According to r2SCAN, AsC2InMn4 (P-6m2) has a shear modulus of 86.9 GPa, a Young's modulus of 216 GPa, a transverse contraction ratio of 0.24, a D_calc of 7.42 g cm⁻³, a modulus of hydrostatic compression of 140 GPa and an AU of 0.00. At the r2SCAN level, Au2CaIn4Sr (Amm2) shows a shear modulus of 31.7 GPa, a Young's modulus of 80.5 GPa, a transverse contraction ratio of 0.27, a D_calc of 8.29 g cm⁻³, a modulus of hydrostatic compression of 57.8 GPa and an AU of 0.55. According to r2SCAN, Ni2SbSc5 (I4/mcm) has a shear modulus of 24.3 GPa, a Young's modulus of 66.2 GPa, a transverse contraction ratio of 0.36, a D_calc of 4.86 g cm⁻³, a modulus of hydrostatic compression of 79.8 GPa and an AU of 1.9. At the r2SCAN level, YPd9Ag2 (P4/mmm) shows a shear modulus of 46.3 GPa, a Young's modulus of 126 GPa, a transverse contraction ratio of 0.36, a D_calc of 10.9 g cm⁻³, a modulus of hydrostatic compression of 151 GPa and an AU of 1.3. According to r2SCAN, AgAl2Au2Mg (P-3m1) has a shear modulus of 37.3 GPa, a Young's modulus of 100 GPa, a transverse contraction ratio of 0.34, a D_calc of 9.55 g cm⁻³, a modulus of hydrostatic compression of 101 GPa and an AU of 0.72. At the r2SCAN+U level, Ca2CoNiO12Si4 (C2) shows a shear modulus of 66.5 GPa, a Young's modulus of 169 GPa, a transverse contraction ratio of 0.27, a D_calc of 3.78 g cm⁻³, a modulus of hydrostatic compression of 117 GPa and an AU of 0.42. At the r2SCAN+rVV10 level, Mo3S4Se2Te2W (P3m1) shows a shear modulus of 35.4 GPa, a Young's modulus of 86.8 GPa, a transverse contraction ratio of 0.23, a D_calc of 6.87 g cm⁻³, a modulus of hydrostatic compression of 40.2 GPa and an AU of 4.1. According to r2SCAN, La7Pd3 (P63mc) has a shear modulus of 10.8 GPa, a Young's modulus of 29.8 GPa, a transverse contraction ratio of 0.38, a D_calc of 6.96 g cm⁻³, a modulus of hydrostatic compression of 42.6 GPa and an AU of 0.52.